cubic perovskite O3SrW; DFT-PBEsol; cell volume (5 atoms): 62.25 Å³
O8SrTeV2 (space group C2/m, No. 12); r2SCAN+rVV10; cell volume (Z = 2): 364.2 Å³
BMo3 (space group P-4m2, No. 115); DFT-r2SCAN; cell volume: 415.0 Å³; number of formula units Z: 8; volume per atom: 12.97 Å³
Pd3Cu2Ge (space group Cmmm); DFT-PBEsol; cell volume: 161.3 Å³; number of formula units Z: 2; volume per atom: 13.44 Å³
ZrS2 (space group Fm-3m); rev-vdW-DF2; cell volume (Z = 4): 242.5 Å³
wurtzite GeSi; DFT-r2SCAN; cell volume: 85.21 Å³; number of formula units Z: 2
C2GeSbTi4 (space group P-6m2, No. 187); DFT-PBEsol; cell volume (Z = 1): 110.2 Å³
Al4C4Ti (space group P-3m1, No. 164); SevenNet-0 (machine-learned potential); cell volume: 203.6 Å³; number of formula units Z: 2
Se3W (space group Cmcm, No. 63); DFT (LDA); cell volume: 380.7 Å³; number of formula units Z: 4
Bi3O14Ru4Y (space group R-3m, No. 166); DFT-r2SCAN; cell volume (hexagonal axes): 816.4 Å³; number of atoms in the cell: 66; volume per atom: 12.37 Å³
Au4Ni3Pt (space group R-3m, No. 166); EAM (force field); cell volume (hexagonal axes): 350.1 Å³; number of atoms in the cell: 24
PtTe3 (space group P4/mmm, No. 123); SCAN; cell volume: 100.6 Å³; number of atoms in the cell: 4
rock-salt AlSb (space group Fm-3m); DFT-PBEsol; cell volume: 184.5 Å³; number of formula units Z: 4
S3SeSr4 (space group Pm-3m, No. 221); DFT-PBEsol; cell volume: 220.2 Å³; number of formula units Z: 1; volume per atom: 27.53 Å³
Cd2P3PbSbSn (space group P1, No. 1); r2SCAN-L; cell volume (8 atoms): 229.1 Å³
GaInSb2 (space group Ima2, No. 46); DFT-PBE; cell volume: 1065 Å³; number of formula units Z: 8
AgCoCu3 (space group R3m, No. 160); DFT-r2SCAN; cell volume (hexagonal axes, 15 atoms): 190.7 Å³
HfZr3O8 (space group Pmmm); DFT-PBE; cell volume (12 atoms): 156.2 Å³
OTi2Zr (space group Cmmm, No. 65); DFT-r2SCAN; cell volume: 118.4 Å³; number of atoms in the cell: 8; volume per atom: 14.80 Å³
NbAs (space group I41md); WC; cell volume (8 atoms): 137.8 Å³
TiO2 (space group C2); r2SCANh; cell volume (30 atoms): 384.9 Å³
Cu2GaTi (space group Fm-3m, No. 225); r2SCAN+D3(BJ)-ATM; cell volume: 209.6 Å³; number of atoms in the cell: 16
Ag2Na2Se4Th (space group C2/m, No. 12); SevenNet-0 (machine-learned potential); cell volume (18 atoms): 464.3 Å³; volume per atom: 25.80 Å³
O7SSi2SnZr (space group Cm, No. 8); DFT-PBE; cell volume: 314.4 Å³; number of atoms in the cell: 24
Lu4Ta12O35S (space group Cm); DFT-HSE06; cell volume (Z = 2): 1283 Å³
CuAl2-type FeGe2; DFT-HSE06 (remark: doubtful); cell volume: 180.2 Å³; number of atoms in the cell: 12
Zr3Ti2S10 (space group C2/m); rVV10; cell volume (30 atoms): 652.8 Å³
TlPr2CuO6 (space group P21/c); DFT-r2SCAN; cell volume: 265.2 Å³; number of formula units Z: 2
AsSe6Te2 (space group C2/m, No. 12); vdW-DF-cx; cell volume (18 atoms): 454.0 Å³
Al2O3 (space group P-4m2, No. 115); DFT-PBEsol; cell volume (Z = 1): 51.09 Å³
Al8Pd3Y3 (space group C2/m, No. 12); DFT-r2SCAN; cell volume: 514.6 Å³; number of atoms in the cell: 28; volume per atom: 18.38 Å³
GeNiPdSi (space group Pm, No. 6); MACE-MPA-0 (machine-learned potential); cell volume: 113.4 Å³; number of formula units Z: 2